Computed values

PET-OMAD-S (machine-learned potential) run on hafnium aluminum silicide (HfAlSi) in Fdd2 finished: volume of the unit cell = 404.0 Å³, number of atoms in the cell = 24
r2SCAN run on hcp yttrium in P63/mmc finished: volume of the unit cell = 66.84 Å³, number of atoms in the cell = 2, volume per atom = 33.42 Å³
r²SCAN+rVV10 run on uranium platinum carbide (U2PtC2) in I4/mmm finished: volume of the unit cell = 156.7 Å³, number of atoms in the cell = 10, volume per atom = 15.67 Å³
r²SCAN+U run on Ca3MnAsF5 in P4/nmm finished: volume of the unit cell = 304.0 Å³, number of formula units Z = 2
GFN1-xTB (tight binding) run on ordered Ga0.875Al0.125N in Cm finished: volume of the unit cell = 412.1 Å³, number of atoms in the cell = 32, volume per atom = 12.88 Å³
PET-OMat-S (machine-learned potential) run on Sn6Ge2SSe5Te2 in Pm finished: volume of the unit cell = 459.6 Å³, number of formula units Z = 1
r2SCAN run on dysprosium iron phosphide (Dy2Fe12P7) in Pm finished: volume of the unit cell = 269.8 Å³, number of formula units Z = 1, volume per atom = 12.85 Å³
HSEsol run on magnesium sulfide (MgS2) in Pnnm finished: volume of the unit cell (Z = 2) = 113.7 Å³
r2SCAN run on La3ZnCdSn2 intermetallic in Imm2 finished: volume of the unit cell (14 atoms) = 418.8 Å³
GAM run on molybdenum tungsten boride (MoWB4) in R3m finished: volume of the unit cell (hexagonal axes) = 159.3 Å³, number of formula units Z = 3
PBEsol run on Cu4S3O in I-42m finished: volume of the unit cell (16 atoms) = 246.3 Å³
MACE-MPA-0 (machine-learned potential) run on barium zirconium tin oxide (Ba2ZrSnO6) in P4/mmm finished: volume of the unit cell = 150.5 Å³, number of formula units Z = 1